At the r²SCAN level, Cs2CoCl4 in Pnma shows a density of 3.31 g/cc and a cohesive energy Ec of 3.42 eV per atom. In experiments on it, the density is 3.34 g/cm³ (K2SO4 type, electron diffraction). According to r²SCAN, AgInP2Se6 in P-31c has a density of 4.88 g/cc, a formation energy with respect to competing phases of -21 meV atom⁻¹ and a cohesive energy Ec of 3.04 eV per atom. At the r²SCAN level, Nd2CrN3 in Immm shows a density of 7.33 g/cc, a formation energy with respect to competing phases of 67 meV atom⁻¹ and a density of states at the Fermi level of 0.21 per eV per atom. According to r²SCAN, TiMnGe in Pnma has a density of 6.42 g/cc, a formation energy with respect to competing phases of 30 meV atom⁻¹, a cohesive energy Ec of 4.48 eV per atom and a density of states at the Fermi level of 0.22 per eV per atom. According to r²SCAN+rVV10, AlHSe in P21/c has a density of 3.53 g/cc and a cohesive energy Ec of 3.50 eV per atom. According to r²SCAN, CuMnSbSe4 in P222 has a density of 5.11 g/cc, a formation energy with respect to competing phases of 101 meV atom⁻¹, a cohesive energy Ec of 3.18 eV per atom and a density of states at the Fermi level of 0.07 per eV per atom. At the r²SCAN+rVV10 level, NbMo3Ga3 in P-6m2 shows a density of 9.29 g/cc, a formation energy with respect to competing phases of 187 meV atom⁻¹, a cohesive energy Ec of 4.93 eV per atom and a density of states at the Fermi level of 0.59 per eV per atom. According to r²SCAN+U, Ni3MnO4 in I4/mmm has a density of 6.38 g/cc and a formation energy with respect to competing phases of 25 meV atom⁻¹. At the r²SCAN level, LaFePt4 in Cmmm shows a density of 14.81 g/cc, a formation energy with respect to competing phases of -3 meV atom⁻¹, a cohesive energy Ec of 6.02 eV per atom and a density of states at the Fermi level of 0.51 per eV per atom. According to r²SCAN, Li2HfN2 in P-3m1 has a density of 7.41 g/cc and a cohesive energy Ec of 5.18 eV per atom. At the r²SCAN+rVV10 level, (C3H10N)(BF4) in P21/m shows a density of 1.56 g/cc, a formation energy with respect to competing phases of 76 meV atom⁻¹ and a cohesive energy Ec of 4.25 eV per atom. According to r²SCAN, CaAl2 in P6/mmm has a density of 2.28 g/cc, a cohesive energy Ec of 3.37 eV per atom and a density of states at the Fermi level of 0.41 per eV per atom. As measured, CaAl2 (Fd-3m) has a density of 2.405 g/cm³ (X-ray density).